DFT results

Within DD-r2SCANH with spin-orbit coupling, Ba8Ti3SiS16 [#6] is found to have a calculated band gap Eg of 3.72 eV.
CoNiGe2 [#123] (on the lattice of CoNiSi2) was studied in LDA, where its calculated band gap Eg equals 0.00 eV.